Simulation summary

| Crystal | Space group | Functional | Result |
|---|---|---|---|
| Sc2TeI4 | C2/m | r2SCAN+rVV10 | unit-cell volume 1017 Å³; number of atoms in the cell 28 |
| Al4 Nb1 Ta1 Ti2 | No. 139 | HISS | unit-cell volume 779.4 Å³; number of formula units Z 6 |
| Pt1 Si2 U2 | No. 12 | r²SCAN | unit-cell volume (Z = 4) 380.4 Å³; volume per atom 19.02 Å³ |
| rhombohedral BiFeO3 | - | MACE-MPA-0 (machine-learned potential) | unit-cell volume (hexagonal axes) 394.0 Å³; number of formula units Z 6 |
| Co3 Rh5 | No. 123 | PET-OMat-S (machine-learned potential) | unit-cell volume 103.1 Å³; number of formula units Z 1 |
| C1 Ga1 V2 | No. 194 | PBEsol | unit-cell volume 92.72 Å³; number of formula units Z 2 |
| Li1 Mg4 Tb1 | No. 216 | r²SCAN | unit-cell volume 600.5 Å³; number of atoms in the cell 24; volume per atom 25.02 Å³ |
| Ca3 Mo1 O6 | No. 148 | PET-MAD-S 1.6 (machine-learned potential) | unit-cell volume (hexagonal axes) 827.0 Å³; number of atoms in the cell 60 |
| Cd1 Ga1 N1 O1 | No. 29 | r2SCAN+rVV10 | unit-cell volume 213.3 Å³; number of formula units Z 4 |
| Mo2 S4 Te2 V1 | No. 156 | rev-vdW-DF2 | unit-cell volume (9 atoms) 183.3 Å³ |
| Br3 Cu2 | No. 167 | PET-OMat-S (machine-learned potential) | unit-cell volume (hexagonal axes, 30 atoms) 661.5 Å³; volume per atom 22.05 Å³ |
| Au2 La1 Si2 | No. 139 | SevenNet-0 (machine-learned potential) | unit-cell volume (Z = 2) 199.1 Å³ |